{"compound": "ScAg₄Sn", "space_group": "F4̄3m", "method": "DFT (PBEsol)", "cell volume V (24 atoms) [Å³]": 455.6}
{"compound": "GeVO₃", "space_group": "R3̄", "method": "r2SCAN+U", "cell volume V (hexagonal axes) [Å³]": 303.9, "number of formula units Z": 6, "volume per atom [Å³]": 10.13}
{"compound": "La2TiGaO6", "space_group": "P4/mmm", "method": "DFT (PBEsol)", "cell volume V [Å³]": 117.8, "number of formula units Z": 1}
{"compound": "Mg₂Fe₃Si₃N₈", "space_group": "C2", "method": "r2SCAN meta-GGA", "cell volume V [Å³]": 341.4, "number of atoms in the cell": 32}
{"compound": "Zn₃AsCl₃", "space_group": "Pm", "method": "PET-OMAD-S (machine-learned potential)", "cell volume V [Å³]": 175.4, "number of atoms in the cell": 7}
{"compound": "Cu2AuGeSe4", "space_group": "I-42m", "method": "r2SCAN meta-GGA", "cell volume V [Å³]": 357.1, "number of formula units Z": 2}
{"compound": "CaVIrGe₂", "space_group": "I4̄m2", "method": "SevenNet-l3i5 (machine-learned potential)", "cell volume V (10 atoms) [Å³]": 185.3}
{"compound": "NiO (nickel oxide)", "space_group": "P3m1", "method": "rigid-ion Morse (force field)", "cell volume V [Å³]": 118.8, "number of formula units Z": 5}
{"compound": "Sb₄Te₂Se", "space_group": "P3̄m1", "method": "r2SCAN+rVV10", "cell volume V (7 atoms) [Å³]": 228.3, "volume per atom [Å³]": 32.61}
{"compound": "M'-yttrium tantalate", "method": "r2SCAN meta-GGA", "cell volume V [Å³]": 147.7, "number of atoms in the cell": 12}
{"compound": "Li₄Cu₄P₃", "space_group": "P3̄m1", "method": "r2SCAN meta-GGA", "cell volume V [Å³]": 141.2, "number of formula units Z": 1}
{"compound": "SrAu₃Ni₂", "space_group": "P6/mmm", "method": "MS1", "cell volume V (6 atoms) [Å³]": 108.1, "volume per atom [Å³]": 18.01}
{"compound": "Pd2InGaSn2", "space_group": "P-4m2", "method": "r2SCAN meta-GGA", "cell volume V [Å³]": 126.5, "number of atoms in the cell": 6, "volume per atom [Å³]": 21.08}
{"compound": "SmIrIn2", "space_group": "Cmcm", "method": "r2SCAN meta-GGA", "cell volume V (16 atoms) [Å³]": 357.4}
{"compound": "TlBiS₂ (thallium bismuth sulfide)", "space_group": "R3̄m", "method": "PET-OMAD-S (machine-learned potential)", "cell volume V (hexagonal axes, Z = 3) [Å³]": 312.6}
{"compound": "AgCuF6", "space_group": "R-3", "method": "r2SCAN meta-GGA", "remark": "doubtful", "cell volume V (hexagonal axes, Z = 3) [Å³]": 299.3, "volume per atom [Å³]": 12.47}
{"compound": "Lu₂CBr₂", "space_group": "R3̄m", "method": "HSE06+D3", "cell volume V (hexagonal axes) [Å³]": 321.4, "number of formula units Z": 3, "volume per atom [Å³]": 21.43}
{"compound": "TaPt6Sn", "space_group": "P4/mmm", "method": "TM", "cell volume V (Z = 1) [Å³]": 126.5}
{"compound": "BeHCl", "space_group": "P2₁/c", "method": "r2SCAN+rVV10", "cell volume V (12 atoms) [Å³]": 171.6}
{"compound": "Sc₂BrCl₃", "space_group": "C2/m", "method": "r2SCAN+rVV10", "cell volume V (24 atoms) [Å³]": 568.1}
{"compound": "LaY₃Ag₂", "space_group": "P4/mmm", "method": "MACE-MPA-0 (machine-learned potential)", "cell volume V (Z = 1) [Å³]": 167.0}
{"compound": "YHfSb", "space_group": "P4/nmm", "method": "DFT-LDA", "cell volume V [Å³]": 141.6, "number of formula units Z": 2}
{"compound": "Cu₂InGaTe₂Se₂", "space_group": "P1", "method": "DFT (PBEsol)", "cell volume V (8 atoms) [Å³]": 202.6}
{"compound": "ZrTiN", "space_group": "C2/m", "method": "r2SCAN+rVV10", "cell volume V [Å³]": 171.5, "number of formula units Z": 4, "volume per atom [Å³]": 14.30}
{"compound": "MgTi", "space_group": "Cmme", "method": "DFT (PBEsol)", "cell volume V [Å³]": 152.3, "number of atoms in the cell": 8}
{"compound": "rhombohedral perovskite lanthanum cobaltite", "method": "r2SCAN meta-GGA", "cell volume V (hexagonal axes) [Å³]": 330.8, "number of atoms in the cell": 30}
{"compound": "Lu₂Rh₃Ge", "space_group": "R3̄m", "method": "r2SCAN meta-GGA", "cell volume V (hexagonal axes) [Å³]": 306.5, "number of formula units Z": 3}
{"compound": "KLiAu₂S₂", "space_group": "Amm2", "method": "DFT (PBE)", "cell volume V (12 atoms) [Å³]": 319.4, "volume per atom [Å³]": 26.62}
{"compound": "3R-tantalum disulfide", "space_group": "R3m", "method": "vdW-DF3-opt2", "cell volume V (hexagonal axes, 9 atoms) [Å³]": 172.6, "volume per atom [Å³]": 19.18}
{"compound": "VCl₂·2H₂O", "space_group": "Cmcm", "method": "r2SCAN+rVV10", "cell volume V (36 atoms) [Å³]": 419.4}
{"compound": "YTiGa", "space_group": "P4/nmm", "method": "DFT (PBEsol)", "cell volume V (6 atoms) [Å³]": 125.7}
{"compound": "KLaZr2O6", "space_group": "Amm2", "method": "DFT (PBEsol)", "cell volume V [Å³]": 280.7, "number of formula units Z": 2, "volume per atom [Å³]": 14.03}